Al$_2$InB$_2$Sb$_4$P (Imm2) by vdW-DF-C09 → hole mass (harmonic mean over directions) 0.169 m_e
AuAg$_2$RbSe$_2$ (C2/m) by AM05 → hole mass (harmonic mean over directions) 0.523 m_e, highest zone-centre vibration of the computed cell 261.2 cm⁻¹, energy of mixing from RbAg3Se2 and RbAu3Se2 in the P-3m1 structure -13.27 meV/atom
Ag2ScAlO4 (P2/m), 3 + 3 superlattice by AK13 → hole mass (harmonic mean over directions) 1.536 m_e
IrAsF$_6$ (R$\bar{3}$) by r2SCAN → hole mass (harmonic mean over directions) 2.744 m_e, shear modulus (Hill average) 22.67 GPa, Young's modulus (Hill average) 56.95 GPa, elastic constant C11 60.41 GPa, elastic constant C12 12.59 GPa
AgZnPS2O2 (C2) by SG4 → hole mass (harmonic mean over directions) 0.998 m_e
Be2SnGeP2As2 (C2) by PBEsol → hole mass (harmonic mean over directions) 0.190 m_e, shear modulus (Hill average) 51.71 GPa, Young's modulus (Hill average) 126.7 GPa, highest zone-centre vibration of the computed cell 585.0 cm⁻¹, energy of mixing from BeSnPAs and BeGePAs in the I212121 structure 9.982 meV/atom, Poisson's ratio (Hill average) 0.225
PTaO$_4$ (Cm) by TASK → hole mass (harmonic mean over directions) 1.865 m_e
AmCl2 (P21/c) by r2SCAN (remark: doubtful) → hole mass (harmonic mean over directions) 4.681 m_e
AgAs$_2$BiSe$_6$, isolated sheet, with the lattice vectors of AgP$_2$BiSe$_6$ by PBEsol → hole mass (harmonic mean over directions) 0.212 m_e
GeSc$_2$Te$_4$ (I$\bar{4}$m2) by optB88-vdW (remark: doubtful: the gap is so narrow that the bands may be inverted) → hole mass (harmonic mean over directions) 0.423 m_e
rhombohedral potassium metaniobate (R3m) by r2SCAN (remark: doubtful) → hole mass (harmonic mean over directions) 1.687 m_e
MoSeTe (Pm) by r2SCAN+D3(BJ) → hole mass (harmonic mean over directions) 1.234 m_e